First-principles data

- Ge2SbAsF10 (space group No. 1): r2SCAN+rVV10 cell volume V 212.8 Å³, number of formula units Z 1
- AgInTe2 (space group No. 122): HSE06 cell volume V (Z = 4) 546.1 Å³
- HfS2 (space group No. 29): PBE cell volume V (12 atoms) 237.5 Å³
- InNbS2Se2 (space group No. 6): rev-vdW-DF2 cell volume V 145.6 Å³, number of atoms in the cell 6, volume per atom 24.26 Å³
- Cr3Ni3Pd (space group I4mm): r2SCAN cell volume V (14 atoms) 172.8 Å³
- BaAuAs (space group No. 187): HSE06 cell volume V 82.63 Å³, number of atoms in the cell 3
- Ge: PET-OMat-S (machine-learned potential) cell volume V 191.9 Å³, number of atoms in the cell 8
- Ba2TeH2 (space group I4/mmm): PBE0 cell volume V (10 atoms) 267.6 Å³
- Ti2Co2Ga (space group No. 71): r2SCAN cell volume V (Z = 2) 135.0 Å³
- Sn2O (space group P-3m1): r2SCAN cell volume V 59.00 Å³, number of formula units Z 1, volume per atom 19.67 Å³
- wurtzite SiGe (space group P63mc): PBE cell volume V 87.68 Å³, number of atoms in the cell 4
- Rb4Tb3NpS8 (space group No. 166): r2SCAN+rVV10 cell volume V (hexagonal axes, Z = 3) 1320 Å³, volume per atom 27.51 Å³
- Ca3Ni2Ga9 (space group Immm): r2SCAN cell volume V (Z = 2) 494.5 Å³
- In2Ga2AsPSb2 (space group No. 8): PET-MAD-S 1.6 (machine-learned potential) cell volume V 447.8 Å³, number of formula units Z 2
- Mg3Hg2ZnTe6 (space group P3m1): PBEsol cell volume V (Z = 1) 393.9 Å³
- hcp Fe (space group P63/mmc): HSE06 cell volume V (2 atoms) 19.17 Å³